At the r²SCAN level, LaCu6Ga6 [Immm, no. 71] shows a wavelength of the reflectance dip of 720 nm and a reflectivity at the dip of 61 %.

According to r²SCAN, Sc2Zr2Ir3 [R-3m, no. 166] has a reflectivity (450 nm) of 40 %, a reflectivity (550 nm) of 50 %, a reflectivity (633 nm) of 53 % and a reflectivity (650 nm) of 53 %.